DFT results

According to r2SCAN, HfTi2N (Cmmm) has a volume of the conventional unit cell (8 atoms) of 118.5 Å³. According to r²SCAN+D3(BJ), MoSTe (R3m, No. 160) has a cell volume (hexagonal axes) of 189.6 Å³ and a number of atoms in the cell of 9. According to PBEsol, α-Cu4Ti has a unit-cell volume of 121.4 Å³ and a number of atoms in the cell of 10. According to r2SCAN, InBN2 (P-4m2, No. 115) has a unit cell volume of 40.11 Å³ and a number of formula units Z of 1. At the PET-OMat-S (machine-learned potential) level, CoIr4 (R-3m, No. 166) shows a conventional cell volume (hexagonal axes, 15 atoms) of 208.5 Å³. According to MACE-MPA-0 (machine-learned potential), Y3Li4Ge4 (Immm) has a cell volume (Z = 2) of 423.2 Å³. According to r2SCAN, CuNa3Cl4 (I-42m, No. 121) has a unit cell volume of 421.8 Å³ and a number of formula units Z of 2. According to PBEsol, MgCaRb2As2 (P-4m2, No. 115) has a cell volume (6 atoms) of 185.4 Å³ and a volume per atom of 30.91 Å³. According to r2SCAN, Ac2IrTl4In4 (P4/mmm) has a conventional cell volume (Z = 1) of 309.9 Å³ and a volume per atom of 28.17 Å³. According to LAK, Mo3WTa (I4mm, No. 107) has a unit-cell volume of 167.3 Å³, a number of atoms in the cell of 10 and a volume per atom of 16.73 Å³. According to SevenNet-0 (machine-learned potential), Sn6CuAu5 (P-3m1, No. 164) has a unit cell volume (Z = 1) of 276.7 Å³ and a volume per atom of 23.06 Å³. According to PBEsol, KRbO (P4/nmm, No. 129) has a unit cell volume of 141.3 Å³ and a number of formula units Z of 2. According to r2SCAN, AlRuCoZr (I-4m2, No. 119) has a unit cell volume (Z = 10) of 586.4 Å³ and a volume per atom of 14.66 Å³. According to SevenNet-0 (machine-learned potential), Sc3C2 (R-3m, No. 166) has a unit cell volume (hexagonal axes) of 243.8 Å³ and a number of atoms in the cell of 15. According to r2SCAN, TiSc10Bi11AcPbO36 (P1, No. 1) has a unit-cell volume (Z = 1) of 834.0 Å³. According to PBEsol, Na2WTlF6 (Fm-3m) has a unit cell volume of 799.4 Å³ and a number of formula units Z of 4. According to vdW-DF-cx, KAg2PS4 (I-42m) has a cell volume (16 atoms) of 350.6 Å³. According to PBEsol, GaCo2Fe3 (C2/m, No. 12) has a unit cell volume (12 atoms) of 134.4 Å³. According to PET-OMat-S (machine-learned potential), ScSi2NbO8 (I-4m2, No. 119) has a cell volume (Z = 2) of 257.7 Å³. According to SevenNet-0 (machine-learned potential), BaCuS2 (P4/mmm) has a cell volume V (Z = 1) of 98.75 Å³ and a volume per atom of 24.69 Å³. According to HSE06+D3, CdGeS2 (R-3m, No. 166) has a cell volume V (hexagonal axes, 12 atoms) of 231.8 Å³. According to SevenNet-l3i5 (machine-learned potential), RuLuBa2O6 (P4/mmm, No. 123) has a unit-cell volume (Z = 1) of 147.6 Å³ and a volume per atom of 14.76 Å³. At the MACE-MPA-0+D3(BJ) (machine-learned potential) level, Ac4SeS3Te2 (Cm) shows a unit cell volume of 638.3 Å³, a number of formula units Z of 2 and a volume per atom of 31.92 Å³. According to HSE06, Ge3F8 (P21/c) has a volume of the unit cell (Z = 2) of 328.9 Å³. According to r²SCAN+D3(BJ)-ATM, TlTh2 (I4/mcm, No. 140) has a cell volume V (Z = 4) of 370.2 Å³. According to PET-OMAD-S (machine-learned potential), Ti3TaSi4 (Cmc21, No. 36) has a volume of the unit cell (Z = 4) of 467.6 Å³. At the r2SCAN level, Ga2Ca5As6 (Pbam, No. 55) shows a unit-cell volume of 623.4 Å³ and a number of formula units Z of 2. According to r2SCAN, Ga4HgAs4S (R3m, No. 160) has a conventional cell volume (hexagonal axes, 30 atoms) of 698.7 Å³. At the MACE-MPA-0 (machine-learned potential) level, Sn2PtFeLa (I-4m2, No. 119) shows a volume of the unit cell of 225.6 Å³ and a number of formula units Z of 2. According to r2SCAN, Al4Ru (Cm, No. 8) has a volume of the conventional unit cell (30 atoms) of 446.7 Å³ and a volume per atom of 14.89 Å³. According to PBEsol, MgHfPt2 (Fm-3m) has a unit cell volume (16 atoms) of 267.3 Å³. At the r2SCAN level, Ta2B (I4/m, No. 87) shows a volume of the conventional unit cell (Z = 4) of 162.8 Å³ and a volume per atom of 13.57 Å³.